DFT results

Calculations on Mn5Ir3 [Pbam] with r²SCAN yield a volume of the conventional unit cell (16 atoms) of 221.0 Å³.
With r²SCAN, we obtain for Nb2GeC MAX phase [P63/mmc] a volume of the conventional unit cell of 114.8 Å³, a number of formula units Z of 2 and a volume per atom of 14.35 Å³.
With HSE, we obtain for Fe3O2(O2)3 [R-3m] a cell volume V (hexagonal axes) of 356.7 Å³ and a number of formula units Z of 3.
With GGA-PBE, we obtain for monoclinic HgMgSe10 [C2/m] a unit cell volume of 640.2 Å³ and a number of formula units Z of 2.